Calculated properties

- CaEuZr2O6 (space group Pmn21): r²SCAN+U, with Eu²⁺ and U = 5 eV position of the lowest unoccupied 4f level (r2SCAN+U) 13.2 eV, highest filled 4f level in r2SCAN+U 2.5 eV
- EuPbS2 (space group P4/mmm): r²SCAN+U, with Eu²⁺ and U = 5 eV position of the lowest unoccupied 4f level (r2SCAN+U) 10.1 eV, highest filled 4f level in r2SCAN+U -0.2 eV
- EuF3Li (space group P6_3/m): r²SCAN+U, with Eu²⁺ and U = 5 eV position of the lowest unoccupied 4f level (r2SCAN+U) 15.0 eV, highest filled 4f level in r2SCAN+U 4.0 eV
- BrCl6Eu4F (space group Pmn2_1): r²SCAN+U, with Eu²⁺ and U = 5 eV position of the lowest unoccupied 4f level (r2SCAN+U) 11.8 eV, highest filled 4f level in r2SCAN+U 1.4 eV